Calculated properties

* CuO [No. 154]: PBEsol+D3(BJ) volume of the unit cell 53.87 Å³, number of atoms in the cell 6
* FrPtH [No. 63]: DFT (PBEsol) volume of the unit cell (12 atoms) 310.8 Å³, volume per atom 25.90 Å³
* Pt₂Ag₃ [No. 139]: OFR2 volume of the unit cell (10 atoms) 159.5 Å³
* Sc₇Ni₂Te₂ [No. 44]: r2SCAN meta-GGA volume of the unit cell 473.9 Å³, number of formula units Z 2
* GePb₄C₄Sn [No. 44]: DFT (PBEsol) volume of the unit cell 404.4 Å³, number of formula units Z 2
* AuIn₂ [No. 225]: PET-MAD-S 1.6 (machine-learned potential) volume of the unit cell 284.1 Å³, number of formula units Z 4, volume per atom 23.68 Å³
* RbAg₃Se₂ [No. 164]: r2SCAN meta-GGA volume of the unit cell (6 atoms) 188.2 Å³
* TcO3Cl [P21/c]: r²SCAN+rVV10 volume of the unit cell (Z = 4) 358.2 Å³
* Ba₃MgSb₂O₉ [No. 194]: r²SCAN+rVV10 volume of the unit cell 424.5 Å³, number of formula units Z 2, volume per atom 14.15 Å³
* BaPtSn [No. 62]: r2SCAN meta-GGA volume of the unit cell (12 atoms) 316.7 Å³
* SrPt₃O₆ [No. 65]: r2SCAN meta-GGA volume of the unit cell 247.2 Å³, number of atoms in the cell 20
* Pm₂Pt₄P₃ [No. 119]: r2SCAN meta-GGA volume of the unit cell 327.1 Å³, number of formula units Z 2
* RuZnB₄ [No. 25]: DFT (PBE) volume of the unit cell 55.31 Å³, number of formula units Z 1
* ordered Ge₀.₇₅Si₀.₂₅ [No. 12]: DFT-LDA volume of the unit cell 339.1 Å³, number of atoms in the cell 16
* Te₂S₃ [No. 1]: r²SCAN+rVV10 volume of the unit cell (Z = 14) 2078 Å³
* TlAcTe₂ [No. 225]: optB88-vdW volume of the unit cell 538.4 Å³, number of atoms in the cell 16, volume per atom 33.65 Å³
* Mg₃ZnHf₄Co₆ [No. 6]: PET-OMat-S (machine-learned potential) volume of the unit cell 223.5 Å³, number of formula units Z 1
* VAu₂ [No. 71]: r2SCAN meta-GGA (remark: not the ground state; doubtful: it relaxed to a cell whose proportions differ from the given one's by over 8%) volume of the unit cell 100.3 Å³, number of formula units Z 2
* W₂Re [No. 69]: DFT (PBEsol) volume of the unit cell (12 atoms) 184.3 Å³, volume per atom 15.36 Å³
* Na₂ZrSnS₄ [No. 65]: r2SCAN meta-GGA volume of the unit cell (Z = 2) 340.3 Å³
* VPt₃ [No. 221]: DFT (PBE) volume of the unit cell 60.19 Å³, number of atoms in the cell 4, volume per atom 15.05 Å³
* MoSi2-type Hf2Cu [I4/mmm]: PET-OMat-S (machine-learned potential) volume of the unit cell (Z = 2) 112.2 Å³
* Sc₂IrNi₂Pt [No. 12]: HSE06 hybrid DFT volume of the unit cell (12 atoms) 181.2 Å³, volume per atom 15.10 Å³
* In2B3As2Sb3 [Imm2]: r2SCAN meta-GGA volume of the unit cell 440.4 Å³, number of formula units Z 2